Calculated properties

Q: What does r2SCAN+rVV10 give for UPb₂Se₄ (Pbam)?
A: The width of the fully spin-polarized energy window below the VBM is 0.70 eV and the E_CBM(opposite spin) − E_CBM is 0.51 eV.

Q: What does r²SCAN give for Cr₅InSe₈ (Cm)?
A: The width of the fully spin-polarized energy window below the VBM is 0.28 eV and the E_CBM(opposite spin) − E_CBM is 0.69 eV.

Q: What does r2SCAN+U give for Na7Co2O6 (Cc)?
A: The width of the fully spin-polarized energy window below the VBM is 0.13 eV and the E_CBM(opposite spin) − E_CBM is 0.69 eV.

Q: What does r2SCAN+U give for AlNiTlF₆ (P312)?
A: The width of the fully spin-polarized energy window below the VBM is 0.19 eV and the E_CBM(opposite spin) − E_CBM is 0.58 eV.

Task: estimate the r2SCAN+rVV10 result for C₂₆H₂₈Cl₂CuN₄O₈ (P1̄).
Answer: width of the fully spin-polarized energy window below the VBM 0.65 eV and E_CBM(opposite spin) − E_CBM 1.53 eV

Q: What does r2SCAN+rVV10 give for C₁₂H₃₂Cl₂CuN₄O₈ (P1̄)?
A: The width of the fully spin-polarized energy window below the VBM is 1.52 eV and the E_CBM(opposite spin) − E_CBM is 3.08 eV.

Q: What does r2SCAN+U give for Li3CrO4 (P212121)?
A: The width of the fully spin-polarized energy window below the VBM is 2.32 eV and the E_CBM(opposite spin) − E_CBM is 0.94 eV.

Q: What does r²SCAN give for CmSiS₃ (P2₁/c)?
A: The width of the fully spin-polarized energy window below the VBM is 0.10 eV and the E_CBM(opposite spin) − E_CBM is 0.41 eV.

Task: estimate the r2SCAN+rVV10 result for ZnRu2(NH3)6Br7 (P21/m).
Answer: width of the fully spin-polarized energy window below the VBM 0.09 eV and E_CBM(opposite spin) − E_CBM 1.27 eV